DFT results

According to r²SCAN+rVV10, Rb2WNCl5 (I4/mmm) has a total spin moment per formula unit of 0.00 μB.

At the r²SCAN level, Ru2Rh2Co (Immm) (remark: another spin order may be lower) shows a net magnetic moment of 1.66 μB/formula unit.

According to HSE06, inverse Heusler SnRuMn2 (remark: other calculations of this phase find no net moment) has a magnetic moment per formula unit of 8.17 μB.

At the r²SCAN level, MnFe3Pd4 (P4mm) (remark: the magnetic order is undecided) shows a magnetic moment per formula unit of 0.00 μB.

At the r²SCAN level, Ti3Zn2Ga2 (Cmmm) shows a total spin moment of 0.00 μB/formula unit.

At the r²SCAN+rVV10 level, AcTe2F (Amm2) shows a total magnetic moment per formula unit of 0.00 μB.

According to PBE, CoRh (No. 166) (remark: another spin order may be lower) has a total magnetization of 2.24 μB per formula unit.

At the optB86b-vdW level, TeSe (No. 152) shows a total magnetization of 0.00 μB per formula unit.